* rhombohedral HgCdTe2 [R3m]: DFT-PBEsol cell volume V (hexagonal axes) 414.8 Å³, number of formula units Z 3, volume per atom 34.57 Å³
* tetragonal molybdenum digermanide: rVV10 volume of the unit cell (Z = 2) 96.08 Å³, volume per atom 16.01 Å³
* triclinic AgLuAs4O12 [P-1]: DFT-PBEsol cell volume (Z = 1) 252.7 Å³
* tetragonal Cs2Ge3O7 [P-42_1m]: r2SCAN+rVV10 cell volume 424.6 Å³, number of formula units Z 2
* orthorhombic CuHo2BaO5 [Pnma]: RPBE volume of the unit cell 515.9 Å³, number of atoms in the cell 36
* tetragonal AlAg [P4/nmm]: EAM (force field) unit cell volume (8 atoms) 134.3 Å³
* orthorhombic GaScN2 [Pmmn]: PET-OMat-S (machine-learned potential) cell volume 85.58 Å³, number of formula units Z 2
* orthorhombic SnInAu [Ima2]: optPBE-vdW cell volume 292.8 Å³, number of formula units Z 4, volume per atom 24.40 Å³
* TaNbAs2 [Imm2]: DFT (r2SCAN) volume of the unit cell (8 atoms) 139.9 Å³
* hexagonal PbHgSc4 [P-6m2]: DFT-PBE volume of the unit cell (Z = 1) 139.7 Å³
* InBN2 [P-4m2]: DFT-PBEsol unit cell volume (4 atoms) 39.49 Å³
* monoclinic IrFe2Rh6Ti3 [C2/m]: DFT-PBEsol volume of the conventional unit cell (24 atoms) 323.0 Å³